Simulation summary

[PBE0] KTlI2 in I41/amd, no. 141: Eg^PBE0 = 4.22 eV
[PBE0] high-temperature clinoenstatite (magnesium metasilicate): Eg^PBE0 = 7.33 eV [experiment: MgSiO3 (enstatite, Pbca): band gap = 8.8 eV (300 K, normal-incidence specular reflectance)]